r2SCAN meta-GGA gives Ca3Tl5 intermetallic [#63] a Ca 3d PDOS at EF (states/eV/Ca atom) of 0.30, a Tl 6s PDOS at EF (states/eV/Tl atom) of 0.055 and a Tl 6p PDOS at EF (states/eV/Tl atom) of 0.37. r2SCAN meta-GGA predicts that HfRu3C [Pm-3m] has a shear modulus of 175 GPa, a Young's modulus E of 436 GPa, a Poisson's ratio σ of 0.25, a density ρ of 12.3 g/cm^3, a bulk modulus B of 285 GPa and an AU of 0.09. DFT (PBEsol) predicts that the (100) surface of Ga5P2AsSb2 [Imm2] (8.1 Å film) has a surface EA of 4.1 eV. DFT (PBEsol) predicts that the potassium barium scandium oxide KBaSc2O6 [#123] has an intrinsic resistivity at 300 K of 53 uOhm cm. r2SCAN meta-GGA predicts that the hafnium titanium arsenide HfTiAs [#129] has a CIELAB lightness of 75, an a* of 5, a yellowness (b*) of -1 and a C*ab of 5. r2SCAN+rVV10 gives C44H32 [#2] an energy above the ground-state hull of 236 meV atom⁻¹, a crystal binding energy relative to isolated atoms of 5.35 eV per atom and a density ρ of 1.32 g/cm^3. r2SCAN meta-GGA gives interstitial B in Ti5Si4 [P41212] a B binding energy (one added atom) of -0.86 eV, an excess volume of the cell with one added B atom over the pristine cell of 6.4 Å^3 and a B-induced change in net cell magnetic moment (one atom added) of 0.00 Bohr magnetons. r2SCAN+rVV10 predicts that the vanadium oxide V3O5 [#63] has a density ρ of 4.42 g/cm^3, an energy above the lowest-energy combination of other phases of 34 meV atom⁻¹, a crystal binding energy relative to isolated atoms of 6.32 eV per atom and a density of states at the Fermi level of 0.26 per eV per atom. As measured, V3O5 (Magnéli phase, P2/c) has a density of 4.76 g/cm³. HSE06 hybrid DFT gives Ac2OsO6 [P21/c] a calculated energy gap of 1.5 eV. r2SCAN+rVV10 gives the tin iridium selenide SnIrSe3 [#11] a Sn 5s PDOS at EF (states/eV/Sn atom) of 0.23, a Sn 5p PDOS at EF (states/eV/Sn atom) of 0.21, an Ir 5d PDOS at EF (states/eV/Ir atom) of 0.34 and a Se 4p PDOS at EF (states/eV/Se atom) of 0.28. r2SCAN+rVV10 predicts that BCsS2 [#167] has an electron density-of-states effective mass of 4.5 m_e, an effective density of states at the conduction band edge at room temperature of 2.4e+20 cm^-3, an energy difference between the first and second conduction bands of 0.00 eV, a hole eff. mass of 4.1 m_e, a mdh* of 3.8 m_e and an effective valence band density of states (300 K) of 1.9e+20 cm^-3. rev-vdW-DF2 gives SrIn2As2 [P63/mmc] a calculated energy gap of 0.0 eV. r2SCAN meta-GGA gives the nickel germanide NiGe [#12] an abs. cross section per particle volume (small sphere in water, 400–700 nm) of 17 μm²/μm³ and an abs. cross section per particle volume (small sphere in water, 700–1350 nm) of 5.3 μm²/μm³. HSE06 + spin-orbit coupling predicts that InGa7As8 [F-43m] has an intrinsic thermopower at 600 K of -600 μV K⁻¹ and an intrinsic thermopower at 900 K of -380 μV K⁻¹. r2SCAN meta-GGA gives YAgSeS [P21] a single-crystal elastic constant C46 of 0.1 GPa. r2SCAN+rVV10 gives Ag2PbOsCl8 [P2/m] a net spin moment of 0.0 μB per atom. HSE06 hybrid DFT predicts that the bismuth manganese scandium oxide Bi2MnScO6 [#15] has a calculated energy gap of 3.4 eV. r2SCAN meta-GGA gives non-crystalline Ta0.58Nb0.34Ti0.08O2.46 (remark: a learned potential made the glass) a total dielectric constant (electronic + ionic) of 21.433. DFT (PBEsol) gives Ta2Ti4C3 [P3m1] a lowest q = 0 optical phonon frequency ν_opt (minus sign if imaginary) of -83.85 1/cm. r2SCAN+rVV10 shifted to the HSE06 gap predicts that C9H10Cl2N2 [#2] has a photon energy hν at the 1 per micron onset of direct absorption of 3.25 eV, a calculated absorption onset energy minus bandgap of 0.01 eV, a photon energy hν at the 10 per micron onset of direct absorption of 3.61 eV, a coefficient of direct absorption for 589 nm light of 0.00 per μm and an ideal PCE at 0.5 μm absorber thickness (direct transitions only) of 2.5 %. r2SCAN with HSE06 band edges gives the Ge_C defect in 4H-CSi (Wyckoff site 2b, x = 1/3, y = 2/3, z = 0.44) (remark: further charges may be stable) a (0/+) donor level above the valence band of 0.66 eV and a (0/+) donor level below the conduction band of 2.49 eV. r2SCAN meta-GGA predicts that ordered Ba0.5Sr1.5Ge [#26] has an average longitudinal optical (LO) phonon energy of 16 meV. r2SCAN+rVV10 gives Mg2Ni3Si Laves phase (11-23) (non-spin-polarized) a workfunction of 4.3 eV. r2SCAN+rVV10 predicts that ordered MgTe0.75S0.25 [#160] has a BTE-calculated LTC along the a axis at room temperature using r2SCAN of 7.58 W/m-K, a κph(300 K) parallel to b from the Peierls–Boltzmann equation at the r²SCAN level of 7.58 W/m-K, a κph ∥ c (300 K, BTE, r2SCAN) of 5.63 W/m-K, a Λ50 at room temperature (phonon BTE, r2SCAN) of 63.5 nm, an isotopically pure average lattice thermal conductivity at room temperature (r2SCAN, BTE) of 7.17 W/m-K and a τ_4ph⁻¹/τ_tot⁻¹ for heat-carrying modes (r2SCAN-BTE, T = 300 K) of 16.7 %.